| formula | case | theory | remark | n-SBH shift relative to the undoped interface [eV] |
|---|---|---|---|---|
| interstitial Cu at the C49-TiSi<sub>2</sub>(021)/Si(110) interface | areal density 1.19 × 10¹⁴ cm⁻² | r2SCAN meta-GGA | another sort of site lies lower; an idealized interface; this method failed its lab check | -0.11 |